crystal  symmetry  case  method  result
tetragonal HfNb₂N (1 0 0) surface  P4/nmm, #129  8.1 Å film  DFT-r2SCAN  mean nearest-neighbor separation 2.290 Å; film thickness (nucleus to nucleus) 6.646 Å; shortest interatomic distance 1.992 Å
CdSO4  Pmn21  on the lattice of MgSO4  DFT-HSE06  mean nearest-neighbor separation 1.572 Å; Cd-site bond length averaged over the 6 nearest neighbours 2.238 Å
YPd₂Au₈  -  (100) film, about 7 Å thick (on the ordered crystal's own axes), with Ag for the outermost Au  DFT-PBEsol  mean nearest-neighbor separation 2.729 Å; out-of-plane distance between the outermost atoms 5.957 Å; nearest-neighbour distance from a substitution site to the rest of the slab 2.811 Å
wurtzite GaAs  -  +1.8% shear strain between [0001] and [1-100]  DFT-HSE06  mean nearest-neighbor separation 2.451 Å; minimum first-shell coordination distance d_min of As 2.449 Å; distance from As to its farthest first-shell neighbor 2.467 Å
trigonal Li₂BaCaP₂ (112̄0) surface  P3̄m1, #164  11.0 Å film  DFT-HSE06  mean nearest-neighbor separation 2.683 Å; film thickness (nucleus to nucleus) 9.259 Å; shortest interatomic distance 2.438 Å
rhombohedral RbNdS₂ (112̄0) surface  R3̄m, #166  4.1 Å film  DFT-PBEsol  mean nearest-neighbor separation 2.786 Å; film thickness (nucleus to nucleus) 2.459 Å; shortest interatomic distance 2.629 Å